HSE06 hybrid DFT predicts that ZnSiS3 (No. 148) has a conventional cell volume (hexagonal axes, Z = 6) of 573.6 Å³.

PET-MAD-S 1.6 (machine-learned potential) gives BaWF6 (barium tungsten fluoride) (No. 166) a unit cell volume (hexagonal axes, 24 atoms) of 356.5 Å³.

r2SCAN meta-GGA predicts that LuIrGe (lutetium iridium germanide) (No. 62) has a unit cell volume (12 atoms) of 213.2 Å³.

DFT (PBE) gives FeCoPtNi intermetallic (No. 47) a volume of the unit cell of 49.79 Å³ and a number of formula units Z of 1.

MACE-MPA-0 (machine-learned potential) predicts that Mo3Fe3Ga2C2 (molybdenum iron gallium carbide) (No. 115) has a cell volume of 123.6 Å³, a number of atoms in the cell of 10 and a volume per atom of 12.36 Å³.

r2SCAN meta-GGA predicts that Ba3SrAl8 intermetallic (No. 123) has a unit cell volume of 349.3 Å³ and a number of atoms in the cell of 12.

LDA+SOC gives cubic CdSe (No. 216) a unit cell volume of 219.0 Å³ and a number of formula units Z of 4.

MS2 predicts that HfTiSi2O8 (I-4m2) has a unit cell volume of 245.2 Å³ and a number of atoms in the cell of 24.

r2SCAN+D3(BJ) gives P (No. 166) a cell volume (hexagonal axes) of 615.1 Å³ and a number of atoms in the cell of 24.

r2SCAN meta-GGA predicts that Sc2Ir3Al intermetallic (No. 65) has a unit cell volume of 185.6 Å³ and a number of atoms in the cell of 12.

DFT (PBEsol) gives MgFe4Rh5 (P4/mmm) a cell volume V of 133.7 Å³, a number of atoms in the cell of 10 and a volume per atom of 13.37 Å³.

PBE0 gives Hg3ZnSe2Te2 (No. 38) a unit cell volume of 488.3 Å³, a number of formula units Z of 2 and a volume per atom of 30.52 Å³.

rSCAN predicts that CoNiIn2 intermetallic (No. 156) (remark: doubtful: it relaxed to a cell whose proportions differ from the given one's by over 8%) has a conventional cell volume (Z = 1) of 70.94 Å³ and a volume per atom of 17.74 Å³.

HSE06 hybrid DFT gives In2AlP2As (No. 156) a cell volume V (Z = 2) of 296.2 Å³ and a volume per atom of 24.68 Å³.

revPBE+D3 predicts that CsCuS6 (cesium copper sulfide) (No. 2) has a volume of the conventional unit cell of 779.5 Å³ and a number of formula units Z of 4.

r2SCAN+D3(BJ) predicts that zinc blende GaP (No. 216) has a unit cell volume (Z = 4) of 162.4 Å³.

r2SCAN+D3(BJ)-ATM gives Ti3Si2O (No. 12) a unit cell volume (Z = 4) of 327.5 Å³.

LAK predicts that Zr2TaRh (P4/mmm) has a cell volume (Z = 1) of 79.58 Å³.

r2SCAN meta-GGA gives Ba2AgSb (Fm-3m) a cell volume of 577.6 Å³ and a number of atoms in the cell of 16.

r2SCAN meta-GGA gives SnGeC6 (No. 156) a unit cell volume of 78.47 Å³ and a number of formula units Z of 1.

r2SCAN meta-GGA gives La2YIr intermetallic (No. 62) a cell volume V of 486.4 Å³ and a number of atoms in the cell of 16.

r2SCAN meta-GGA gives HfGeSe (No. 129) a conventional cell volume of 112.6 Å³ and a number of atoms in the cell of 6.

r2SCAN+U gives delafossite CuCrO2 a volume of the conventional unit cell (hexagonal axes, Z = 3) of 131.2 Å³.

PBE+U gives VS2O6 (P21/c) a unit-cell volume of 272.5 Å³ and a number of atoms in the cell of 18.